DFT (r2SCAN) gives tetragonal Ge2O8ThZr (I-4m2) a conduction-band effective mass of 0.56 m_e.
r2SCAN+rVV10 gives a (001)-oriented orthorhombic Cl4CsGa surface (Pnma) (Cl termination above Cl and CsCl2) an outward displacement of the outermost Cl atoms relative to the slab centre of 0.08 Å.
hybrid DFT (HSE06) predicts that monoclinic GeSi2Sn (Cc) (uniaxially strained by +2% along [001], zero transverse strain) has a calculated band gap of 0.96 eV.
r2SCAN+rVV10 gives CsIn7S9 (Pmmn) a frequency of the highest phonon mode of 362 cm^-1, a first moment of the normalized phonon density of states of 176 cm^-1, a Debye temperature from the mean lattice vibrational frequency of 338 K, a largest phonon band gap of 16 cm^-1, an E_ZPE of 32.7 meV atom⁻¹ and a constant-volume specific heat (Cv, 298 K) of 0.321 J/g·K.
r2SCAN, Reuss's bound at 300 K predicts that trigonal GeO6TeZn (P312) has a bulk modulus (Reuss bound) at 300 K calculated with r²SCAN of 135.4 GPa.
DFT (r2SCAN) gives orthorhombic La2Ru3Si5 (Ibam) a real part of the dielectric function at 633 nm of 6.6 and an imaginary permittivity ε″ at 633 nm of 17.
DFT-PBEsol predicts that rhombohedral CdPb3S2Se2 (R3m) (uniaxial [11-20] strain of -4.5%) has a strain energy of 9.709 meV atom⁻¹ and a longitudinal stress in uniaxial tension (+) or compression (−) of -2.742 GPa.
hybrid DFT (HSE06) gives wolframite-type MnReO4 (P2/c) a calculated band gap of 1.51 eV.
r2SCAN+rVV10 with HSE06 band edges gives La_Ba in monoclinic BaCa5Te6 (C2/m) (remark: further charges may be stable) a (1+/0) defect level below the bottom of the conduction band of 0.04 eV.
r2SCAN+rVV10 gives P-6m2 NbN(10-10) on Fm-3m ThN(100) an interface separation energy of 2.61 J/m2, a closest atomic contact across the interface of 2.43 Å and a Φ(NbN) − Φ(ThN) of 3.32 eV.
DFT (r2SCAN) predicts that Ta4NiGa (I422) has a G of 90 GPa and a Young's modulus of 236 GPa.
DFT (r2SCAN) gives tetragonal GeTi3 (P42/n) (non-spin-polarized) a mass per unit volume of 5.38 g/cm³, a cohesive energy of 4.96 eV atom⁻¹ and a density of states at the Fermi level of 0.998 per eV per atom.